{"formula": "rhombohedral Ti3YO6", "sg": "#146", "xc": "PBEsol", "unit cell volume (hexagonal axes) [Å³]": 331.3, "number of atoms in the cell": 30}
{"formula": "K2MnPI", "sg": "Ima2", "xc": "PBE", "remark": "not the ground state", "unit cell volume (Z = 4) [Å³]": 689.7, "volume per atom [Å³]": 34.49}
{"formula": "monoclinic Pb3Sr2BaS6", "sg": "#12", "xc": "PBEsol", "volume of the conventional unit cell (Z = 2) [Å³]": 650.8, "volume per atom [Å³]": 27.12}
{"formula": "monoclinic Li2SrGeS2Se2", "sg": "#5", "xc": "r2SCAN", "unit cell volume (Z = 2) [Å³]": 363.0, "volume per atom [Å³]": 22.69}